DFT results

According to LDA, TaW4Ru4 (I4/mmm) has a DOS within ~0.2 eV of E_F of 1.005 states/eV per atom.
At the OFR2 level, TaRu2Fe (Fm-3m) shows a DOS within ~0.2 eV of E_F of 0.477 states/eV per atom, a ⟨v_F⟩ of 3.755 10⁵ m/s, a spin polarization P close to the Fermi level of -30.85 % and a highest spin magnetic moment among all atomic sites of 3.230 μB.
According to PBEsol, TaCu2Al5 (I4/mmm) has a DOS within ~0.2 eV of E_F of 0.380 states/eV per atom, a G_H of 55.63 GPa, a polycrystalline Young's modulus (Hill) of 145.9 GPa, a second-order elastic constant C11 of 205.6 GPa, a second-order elastic constant C12 of 78.28 GPa and a second-order elastic constant C13 of 117.7 GPa.
At the r2SCAN+SOC level, Sc3N2 (R-3m) shows a DOS within ~0.2 eV of E_F of 0.570 states/eV per atom.
At the PBEsol level, WTaAl6 (C2/m) shows a DOS within ~0.2 eV of E_F of 0.407 states/eV per atom, a G_H of 94.85 GPa, a polycrystalline Young's modulus (Hill) of 233.8 GPa, a Poisson's ratio (Hill) of 0.232, a longitudinal wave velocity of the polycrystalline aggregate of 6.156 km s⁻¹ and a v_t (polycrystal) of 3.635 km s⁻¹.
According to PBEsol, the HfTa2Ge2 (100) surface (P4/mbm) (3.5 Å film) has a DOS within ~0.2 eV of E_F of 1.321 states/eV per atom.
At the WC level, CdMn2NAs (Cmcm) shows a DOS within ~0.2 eV of E_F of 0.411 states/eV per atom and a highest spin magnetic moment among all atomic sites of 2.199 μB.
At the LDA level, Pb2Ge3C (Cm) (at 8 GPa) shows a DOS within ~0.2 eV of E_F of 0.103 states/eV per atom.
At the mTASK level, Pb4HgS3Se2 (I4mm) shows a DOS within ~0.2 eV of E_F of 0.033 states/eV per atom.
According to WC, SrScPt2Ga2 (P-3m1) has a DOS within ~0.2 eV of E_F of 0.590 states/eV per atom.
According to revTPSS, PdPtSi (F-43m) has a DOS within ~0.2 eV of E_F of 0.456 states/eV per atom and a ⟨v_F⟩ of 6.314 10⁵ m/s.
According to r2SCAN, Ta2B (I4/mcm) (+1.5% biaxial strain in the (001) plane) has a DOS within ~0.2 eV of E_F of 0.445 states/eV per atom, a ΔE vs. the undeformed cell of 9.394 meV per atom and an average in-plane stress (tensile positive) of 7.153 GPa.
According to r2SCAN+D3(BJ), YScCu (P4/nmm) has a DOS within ~0.2 eV of E_F of 1.163 states/eV per atom.
According to r2SCAN+SOC, the HfTiGe (001) surface (I4/mmm) (22.1 Å film) has a DOS within ~0.2 eV of E_F of 0.870 states/eV per atom.
According to r2SCAN+rVV10, HfTaCoNi (Amm2) has a DOS within ~0.2 eV of E_F of 0.428 states/eV per atom and a ⟨v_F⟩ of 3.513 10⁵ m/s.
According to HSE06, TiPTe (Immm) has a DOS within ~0.2 eV of E_F of 0.080 states/eV per atom, a G_H of 94.42 GPa, a polycrystalline Young's modulus (Hill) of 221.6 GPa, a Poisson's ratio (Hill) of 0.173, a longitudinal wave velocity of the polycrystalline aggregate of 6.196 km s⁻¹ and a v_t (polycrystal) of 3.895 km s⁻¹.
At the rVV10 level, GaTe (R-3m) (+0.75% uniaxial strain along [11-20]) shows a DOS within ~0.2 eV of E_F of 0.040 states/eV per atom, a ΔE vs. the undeformed cell of 0.295 meV per atom and a σ (uniaxial, tension positive) of 0.395 GPa.
According to PBEsol, MoCo7 (P-6m2) has a DOS within ~0.2 eV of E_F of 0.909 states/eV per atom, a spin polarization P close to the Fermi level of -30.98 %, a G_H of 128.5 GPa, a polycrystalline Young's modulus (Hill) of 331.0 GPa, a second-order elastic constant C11 of 435.2 GPa and a second-order elastic constant C12 of 186.4 GPa.
At the LDA level, Ti2Co7 (Fmmm) shows a DOS within ~0.2 eV of E_F of 1.517 states/eV per atom, a spin polarization P close to the Fermi level of -43.19 % and a highest spin magnetic moment among all atomic sites of 1.099 μB.
At the r2SCAN level, a (111)-oriented film of K2VBr6 (about 12 Å thick (on the ordered crystal's own axes), with Rb for the outermost K) (remark: doubtful: the average over energy may be far from the value at the Fermi level itself, and can even change the other way) shows a DOS within ~0.2 eV of E_F of 0.521 states/eV per atom.
At the SCAN level, Ti3Co3Ge2Si (P-62m) (-3% uniaxial strain along [11-20]) shows a DOS within ~0.2 eV of E_F of 0.609 states/eV per atom, a spin polarization P close to the Fermi level of 10.14 % and a highest spin magnetic moment among all atomic sites of 0.432 μB.
According to N12, TaCr2Mn (F-43m) (+2.4% biaxial strain in the (111) plane) has a DOS within ~0.2 eV of E_F of 0.712 states/eV per atom, a ⟨v_F⟩ of 2.198 10⁵ m/s, a ΔE vs. the undeformed cell of 12.33 meV per atom and an average in-plane stress (tensile positive) of 6.624 GPa.
At the OFR2 level, TaNbRu2Co2 (Imm2) shows a DOS within ~0.2 eV of E_F of 1.360 states/eV per atom.
According to N12, Lu4CS3 (I4/mmm) (on the lattice of Sc4CS3) has a DOS within ~0.2 eV of E_F of 0.237 states/eV per atom.
At the r2SCAN+SOC level, the YScPd4Sn2 (11-20) surface (R-3m) (4.6 Å film) (remark: doubtful) shows a DOS within ~0.2 eV of E_F of 0.444 states/eV per atom.
According to r2SCAN, Nb7Pt (I4/mmm) (on the lattice of V7Pt) has a DOS within ~0.2 eV of E_F of 0.617 states/eV per atom.
According to r2SCAN+rVV10, RhNi2Te6 (P-31m) has a DOS within ~0.2 eV of E_F of 0.377 states/eV per atom.
At the HSE06 level, IrAl5 (Pmmm) (+0.8% biaxial strain in the (010) plane) shows a DOS within ~0.2 eV of E_F of 0.309 states/eV per atom, a ΔE vs. the undeformed cell of 0.876 meV per atom and an average in-plane stress (tensile positive) of 1.479 GPa.
At the HSE06 level, Y4PtAl3 (Pmm2) (-4.5% biaxial strain in the (010) plane) shows a DOS within ~0.2 eV of E_F of 0.515 states/eV per atom.
At the r2SCAN level, a (100)-oriented film of HfAgZn (about 8 Å thick (on the ordered crystal's own axes)) shows a DOS within ~0.2 eV of E_F of 0.777 states/eV per atom.
At the optB86b-vdW level, HfV3C4 (Pmm2) shows a DOS within ~0.2 eV of E_F of 0.569 states/eV per atom.
At the rev-vdW-DF2 level, TiNb3CN3 (R3m) (-1.5% biaxial strain in the (10-10) plane) shows a DOS within ~0.2 eV of E_F of 0.355 states/eV per atom.